Simulation summary

Calculations on La3S4 (I-43d) with r2SCAN yield a R(450 nm) of 22 %, a R(550 nm) of 18 %, a R(633 nm) of 17 % and a R(650 nm) of 17 %. With r2SCAN, we obtain for NbLaCa2O6 (R3) a NN Nb–O separation of 1.95 angstrom, a NN Ca–O separation of 2.27 angstrom and a NN La–O separation of 2.30 angstrom.